With r2SCAN + SOC, we obtain for holes in Zn(NH3)CO3 (Pna21) a S (900 K, doping 1e+18 cm⁻³) of 819 μV K⁻¹, a S (900 K, doping 1e+19 cm⁻³) of 621 μV K⁻¹, a S (900 K, doping 1e+20 cm⁻³) of 422 μV K⁻¹ and a S (900 K, doping 1e+21 cm⁻³) of 224 μV K⁻¹.
With r2SCAN + SOC, we obtain for C$_{10}$H$_{8}$ClMnN$_{3}$O$_{2}$ (P$\bar{1}$, no. 2) a MAE density of 0.043 MJ/m³ and an anisotropy energy E$_{ani}$ of 0.071 meV per magnetic atom.